First-principles data

crystal  space group  method  remark  result
As2 O1 Si2  Cmc2_1, #36  PBEsol  -  unit cell volume 394.3 Å³; number of formula units Z 4; volume per atom 19.71 Å³
trigonal Te  P3121  PET-OMat-S (machine-learned potential)  doubtful: it relaxed to a cell whose proportions differ from the given one's by over 8%  cell volume (3 atoms) 105.5 Å³
Hf1 Mn1  Pm-3m, #221  r2SCAN  -  unit-cell volume (2 atoms) 35.56 Å³
bismuth oxyselenide  I4/mmm, #139  r2SCAN  -  volume of the unit cell 186.6 Å³; number of atoms in the cell 10